DFT results

| Crystal | Symmetry | Functional | Result |
|---|---|---|---|
| hexagonal Zn₆GaSb | P6̄m2 | DFT-PBE | cell volume 145.7 Å³; number of formula units Z 1 |
| W33C46 | P321 | DFT-r2SCAN | volume of the conventional unit cell (79 atoms) 767.9 Å³ |
| LiReO3 | R3c | DFT-r2SCAN | volume of the unit cell (hexagonal axes) 299.0 Å³; number of atoms in the cell 30 |
| tetragonal ZrTlGeTe | P4/nmm | DFT-r2SCAN | unit-cell volume (Z = 2) 196.2 Å³; volume per atom 24.52 Å³ |
| cubic ZrIr | Pm3̄m | HSE06+D3 | cell volume (2 atoms) 34.04 Å³ |
| Pd13Zn3 | Amm2 | DFT-r2SCAN | unit cell volume 467.8 Å³; number of atoms in the cell 32; volume per atom 14.62 Å³ |
| orthorhombic HfZr₃C₂N₂ | Pmmm | r2SCAN+SOC | unit cell volume 99.30 Å³; number of formula units Z 1 |
| VB | Fm-3m | DFT-PBE | unit-cell volume 78.58 Å³; number of atoms in the cell 8; volume per atom 9.822 Å³ |